Calculated properties

Cr$_{2}$GaTlO$_{8}$ [No. 12] was studied in DFT-r2SCAN, where its crystallographic density D$_{x}$ equals 4.61 g/cm³, its E$_{compound}$ − E$_{competing}$ phases equals -29 meV/atom and its atomization energy per atom equals 4.67 eV per atom.

Within r²SCAN+rVV10, BeZn$_{4}$Te$_{5}$ [No. 82] is found to have a crystallographic density D$_{x}$ of 5.62 g/cm³, an E$_{compound}$ − E$_{competing}$ phases of 4 meV/atom and an atomization energy per atom of 2.83 eV per atom.

LiBeB2N3 [Cm] was studied in DFT-PBE, where its crystallographic density D$_{x}$ equals 1.91 g/cm³, its E$_{compound}$ − E$_{competing}$ phases equals 13 meV/atom and its atomization energy per atom equals 5.89 eV per atom.

strontium monouranate (SrUO$_{4}$) [No. 166] was studied in DFT-r2SCAN, where its crystallographic density D$_{x}$ equals 7.86 g/cm³ and its atomization energy per atom equals 6.55 eV per atom.